Calculated properties

compound; symmetry; system; method; remark; result
BaZnGeSe4; #40; -; DFT-r2SCAN; -; volume 29.4 Å3/atom
Ba2Fe6O11; #58; Zn at an interstitial site (Zn_i); r²SCAN+U; -; "E_b of one added Zn atom -0.90 eV; insertion voltage V_ins (one Zn atom added) -0.45 V; relaxation volume of one Zn interstitial 16.5 Å3; total magnetic moment of the cell with one extra Zn atom relative to the pristine cell 2 Bohr magnetons"
K3Cd3OCl8; #1; middle impurity pair; PET-OMat-S (machine-learned potential); doubtful: the cells may differ in a second way, such as a distortion that only some of them made, so their differences needn't come from the stated change; E(pair) − E(isolated defects) 0.212 eV
Ta2CoAl3; #166; uniaxial strain ∥ [11-20]: +1%, transverse dimensions constant; DFT-HSE06; -; calculated bandgap 0.00 eV
K2TlTe2; #72; -; r²SCAN+rVV10; -; "nearest-neighbour bond length d(Tl–Te) 3.05 Å; nearest-neighbour bond length d(K–Te) 3.48 Å"
BaRhPtGe2; #119; -; DFT-r2SCAN; -; "Ba 5p orbital occupancy per atom 6.0; occupied Ba 5p band centre relative to E_F -14.22 eV; Rh 4d orbital occupancy per atom 8.4; occupied Rh 4d band centre relative to E_F -3.04 eV; Pt 5d orbital occupancy per atom 9.0; occupied Pt 5d band centre relative to E_F -4.30 eV"
amorphous Hf55Ta45 oxide; -; -; r²SCAN+rVV10; "a learned potential made the glass; this method failed its lab check; its conductivities tend to be low"; κ_AF at 600 K 0.904 W/m-K
SmCuSn; P63mc; 119Sn Mössbauer spectrum; DFT-r2SCAN; -; "isomer shift (IS) at the Sn site relative to CaSnO3 or SnO2 1.72 mm/s; quadrupole splitting (QS) at the Sn site -0.64 mm/s; EFG tensor eigenvalue V_zz for Sn 7.71 ×10²¹ V/m²; quadrupole asymmetry parameter for tin 0.00"
Ca3Ta2O8; #166; -; DFT-r2SCAN; -; low-frequency dielectric constant 36.6
MgSc2S4(110) on top of CaMg2Sb2(10-11); -; -; r²SCAN+rVV10; -; "ideal work of separation (W_sep) 0.69 J/m2; shortest interatomic distance across the interface 2.37 Å; dipole potential step across the interface 0.12 eV"
Y3ScO; #221; -; DFT-r2SCAN; metallic, and in good metals electrons carry most of the heat; "electronic thermal conductivity LσT at 300 K (Wiedemann–Franz) 9.4 W/m-K; bulk-to-shear modulus ratio 1.76; longitudinal elastic wave velocity (v_l) 4.99 km s⁻¹; transverse speed of sound 2.84 km s⁻¹; mean sound speed 3.16 km s⁻¹; Debye temperature T_D 328 K; glass limit of κ_lat 0.72 W/m-K"
KBaUO4; #107; -; r²SCAN+U shifted to the HSE06 gap; -; "long-wavelength limit of the optical refractive index n_∞ 1.88; optical dielectric constant 3.55; n(589 nm) 1.92; long-wavelength refractive-index anisotropy 0.080; refractive-index anisotropy at 589 nm 0.083; Abbe's number 36"
Ca4YSe5; I4/m; -; r²SCAN+rVV10; -; "width of the hyperbolic frequency range 0.00 eV; avg. Im ε_inter for λ from 800 to 2500 nm 1.2"
Cs3Cu2CdBr9; P-3m1; -; r²SCAN+U+rVV10; -; "Br 4p orbital occupancy per atom 5.6; occupied Br 4p band centre relative to E_F -1.77 eV"
RbCu2VTe4; #40; temperature: 300, bands: hse06, carriers: electrons, doping: 19; perturbation theory (r²SCAN); -; ion-clamped dielectric constant passed to AMSET 8.1
Ag2TiSnS4; #31; -; DFT-r2SCAN; -; "modulus of rigidity 8.7 GPa; Young's modulus E 24.4 GPa; transverse contraction ratio 0.40; density ρ 4.43 g/cc; bulk modulus B 36.4 GPa; universal anisotropy index (5G_V/G_R + K_V/K_R − 6) 3.1"
AgInS2; #166; -; DFT-r2SCAN; -; "lattice dilation term of the bandgap temperature coefficient at 300 K 0.21 meV/K; lattice expansion contribution to the zero-point renormalization of the band gap 12 meV; ΔE_g(300 K) from thermal expansion (incl. zero-point) 58 meV"
Ba4AuIn2; #139; -; DFT-r2SCAN; -; "Ba 5p orbital occupancy per atom 6.0; occupied Ba 5p band centre relative to E_F -14.34 eV; Au 5d orbital occupancy per atom 9.9; occupied Au 5d band centre relative to E_F -4.49 eV; In 5s orbital occupancy per atom 1.7; occupied In 5s band centre relative to E_F -4.94 eV"
Pd2CuAu6; #12; -; DFT-r2SCAN; -; "Pd 4d partial density of states at the Fermi level per eV per Pd atom 0.36; Cu 3d partial density of states at the Fermi level per eV per Cu atom 0.085; Au 5d partial density of states at the Fermi level per eV per Au atom 0.079"
ScSe(100) on top of CaCl2(110); -; -; r²SCAN+rVV10; -; "shortest interatomic distance across the interface 2.56 Å; dipole potential step across the interface -0.351 eV"
HfTi5Ru6; #71; Mössbauer hyperfine parameters of 99Ru; DFT-r2SCAN; -; ⟨δ⟩ relative to Ru metal 0.00 mm/s
film of Pt(111) on YAlO3(001); -; -; r²SCAN+rVV10; -; film–substrate separation 1.95 Å
Ra(BF4)Cl; #31; -; DFT-r2SCAN; -; "DOS effective mass m_d* of the conduction band 0.46 m₀; N_C (300 K) 7.9e+18 per cm³; splitting between the lowest and second-lowest conduction bands 0.88 eV; effective hole mass 2.4 m₀; m*_DOS,h 7.9 m₀; N_v at 300 K 5.5e+20 per cm³"
K3Cu3As2; #166; -; DFT-r2SCAN; -; "DOS effective mass m_d* of the conduction band 1.3 m₀; N_C (300 K) 3.8e+19 per cm³; splitting between the lowest and second-lowest conduction bands 0.62 eV; effective hole mass 1.3 m₀; m*_DOS,h 2.4 m₀; N_v at 300 K 9.3e+19 per cm³"
Sr2HgO2Cl2; #12; (001) biaxial strain, ε_∥ = +1%, ε_⊥ = 0; DFT-r2SCAN; doubtful: two programs disagree under PBEsol; "smallest first-neighbour distance of mercury 1.992 Å; d_max from Hg to its first coordination shell 1.992 Å"
TmI3; #12; -; r²SCAN+rVV10; -; "electron effective mass m* (in-plane) 0.70 m₀; DOS effective mass m_d* of the conduction band 0.99 m₀; N_C (300 K) 2.5e+19 per cm³; splitting between the lowest and second-lowest conduction bands 0.25 eV; effective hole mass 1.3 m₀; in-plane hole effective mass m*_h,∥ 2.0 m₀"
LuSc2F9; #148; -; B1WC; doubtful: it includes the strain energy of another functional's geometry; alloy formation enthalpy from the P-3m1 parent compounds LuF3 and ScF3 3.995 meV atom⁻¹
In6MoO12; R-3; holes; r²SCAN + SOC; The holes are so heavy that they may hop rather than move in bands, which the calculation assumes; "S (900 K, doping 1e+18 cm⁻³) 902 uV/K; S (900 K, doping 1e+19 cm⁻³) 703 uV/K; S (900 K, doping 1e+20 cm⁻³) 505 uV/K; S (900 K, doping 1e+21 cm⁻³) 310 uV/K"
Bi2O2(SO3); #1; electron transport; r²SCAN + SOC; -; "S (300 K, doping 1e+18 cm⁻³) -469 uV/K; S (300 K, doping 1e+19 cm⁻³) -275 uV/K; S (300 K, doping 1e+20 cm⁻³) -112 uV/K; S (300 K, doping 1e+21 cm⁻³) -38 uV/K"
Ba3Ca2Si2N6; #15; Pm-for-Ca substitution (Pm_Ca); DFT-HSE06; "further charges may be stable; 4f levels left out"; "(+/0) charge transition level above the VBM 2.27 eV; (+/0) charge transition level below the CBM 0.36 eV"
Sc3Al5O12; #230; -; DFT-r2SCAN; -; K_0 194 GPa
FeSc2AlO6; #157; -; r²SCAN+U; -; "largest site-resolved magnetic moment 3.82 Bohr magnetons; magnetization 0.00 T; ferromagnetic stabilization energy relative to the lowest competing magnetic order -205 meV per magnetic atom"